FeI2 in P-3m1 by LDA (remark: other calculations of this phase find no net moment) → magnetic moment per formula unit 3.98 μB
Sr2FeNbO6 in P4/mmm, No. 123 by r²SCAN (remark: other calculations of this phase find no net moment) → net magnetic moment 4.73 μB/formula unit